First-principles data

Within DFT (PBEsol), WIr5Pd2 in Fmmm, orthorhombic is found to have a volume per atom of 14.3 A^3/atom.

Within r2SCAN+U, NaCoZr2F11 in C2/m is found to have a mean atoms-in-molecules (AIM) charge on Na of 0.92 e, a mean atoms-in-molecules (AIM) charge on Co of 1.60 e, a mean atoms-in-molecules (AIM) charge on Zr of 2.90 e and a mean atoms-in-molecules (AIM) charge on F of -0.76 e.

Within r2SCAN meta-GGA, Ag3InSnBi in R3, rhombohedral (shear strain of +4.5% between the [0001] and [1-100] directions) is found to have a DOS within ~0.2 eV of EF of 0.343 states/eV per atom.

C4H2O4Pb in P2_1/c, monoclinic was studied in r2SCAN+rVV10, where its ratio of bulk to shear moduli (K/G) equals 1.73, its speed of longitudinal sound waves equals 3.02 km/s, its sound velocity vT (shear mode) equals 1.72 km/s, its mean acoustic wave velocity equals 1.91 km/s, its θ_Debye equals 252 K and its minimum lattice contribution to the thermal conductivity equals 0.70 W/m-K.

ilmenite silver metaantimonate was studied in r2SCAN meta-GGA, where its energy above the convex hull equals 19 meV/atom, its cohesive energy equals 3.92 eV per atom, its crystallographic density Dx equals 6.67 g/cc and its ΔEf with SOC equals -1.122 eV per atom.

Within r2SCAN meta-GGA, La3BeSbS7 in P6_3, hexagonal (300 K) is found to have a frequency below which phonons contribute 50% of κL in 100 nm grains of 37 1/cm and a frequency below which phonons contribute 90% of κL in 100 nm grains of 110 1/cm.

BaIr3Zn2 in P6/mmm was studied in r2SCAN meta-GGA, where its volume scaling exponent of the magnetic moment equals 1.74 and its modulus of hydrostatic compression equals 149 GPa.

Ba3Sc2TaO9 in P-3m1, trigonal was studied in HSE06 hybrid DFT, where its maximum absolute local magnetic moment on O (atomic-sphere integration) equals 0.29 μ_B.

Within r2SCAN meta-GGA, Ti8C5 in R-3m, rhombohedral is found to have a crystallographic density Dx of 4.58 g/cc, an E_hull (compound itself excluded from the hull) of 21 meV/atom, a cohesive energy of 6.66 eV per atom and a Fermi-level density of states of 0.34 per eV per atom.

Within DFT (PBEsol), NiAsTe in Pmn21 is found to have a bulk modulus B0 of 107 GPa.

BaHfTe3 in Pnma, orthorhombic was studied in r2SCAN+rVV10, where its hole mass along the b-axis equals 0.46 m₀, its effective mass of holes in the a direction equals 0.54 m₀ and its hole eff. mass (c direction) equals 1.4 m₀.

Diffusion of interstitial Zr in carbon (C) (diamond-cubic, q=0) was studied in HSE06 hybrid DFT (remark: r2SCAN's barrier changed by +0.37 eV from the smaller supercell to the larger, so it may not be converged in the cell's size; r2SCAN's value in the smaller cell, where this and the later corrections are taken, differs from the larger cell's by 0.34 eV), where its ΔEm for three-dimensional migration equals 3.29 eV.

AgNCO in Cmcm (-0.8% biaxial strain in the (010) plane) was studied in HSE06+D3 (remark: doubtful: it relaxed to a cell whose proportions differ from the given one's by over 8%; without LO-TO splitting), where its highest optical phonon frequency at Γ equals 2293 1/cm.

Within r2SCAN+rVV10, amorphous Al46Zr38Hf16 oxide (remark: a learned potential made the glass) is found to have a cv (harmonic, 100 K) of 0.162 J/(g K), a cv (harmonic, 150 K) of 0.266 J/(g K), a cv (harmonic, 200 K) of 0.352 J/(g K), a cv (harmonic, 250 K) of 0.419 J/(g K), a cv (harmonic, 300 K) of 0.469 J/(g K) and a cv (harmonic, 400 K) of 0.536 J/(g K).

CoIn24Si11S36 in P1, triclinic was studied in HSE06 hybrid DFT, where its calculated band gap equals 1.15 eV.

Within r2SCAN meta-GGA, Nb2Pd9Te in P4/mmm, tetragonal is found to have a density of states at the Fermi level of 0.33 per eV per atom.